Calculated properties

According to r2SCAN+U, dysprosium chromate (DyCrO4) (I4_122) has a phonon entropy Sph(50 K) of 7.8 J/(mol K), a phonon entropy Sph(100 K) of 31.8 J/(mol K), a phonon entropy Sph(200 K) of 82.2 J/(mol K), a phonon entropy Sph(298 K) of 123.6 J/(mol K), a phonon entropy Sph(600 K) of 211.8 J/(mol K) and a phonon entropy Sph(1000 K) of 283.8 J/(mol K). According to r2SCAN+rVV10, Cu1 Pa1 Se4 Tl1 (P2_1/m) has an energy above the convex hull of 0.0 meV/atom, an atomization energy per atom of 4.41 eV/atom, an electronic DOS g(EF) of 0.13 per eV per atom, a bare electronic specific heat coefficient γ of 2.10 mJ/(mol K²), a density of 7.83 g/cm3 and a SOC-corrected formation energy of -0.944 eV/atom. At the PBEsol+DMFT level, Ti3Sn (Pm-3m) (-2.4% biaxial strain in the (110) plane) shows a coefficient of the T-linear term in the electronic heat capacity of 18.340 mJ/(mol K²). According to r2SCAN meta-GGA, ScTa2Ru (Immm) has an energy above the convex hull of 87 meV/atom, an atomization energy per atom of 6.83 eV/atom, an electronic DOS g(EF) of 0.70 per eV per atom, a bare electronic specific heat coefficient γ of 6.56 mJ/(mol K²), a density of 12.12 g/cm3 and a SOC-corrected formation energy of -0.275 eV/atom.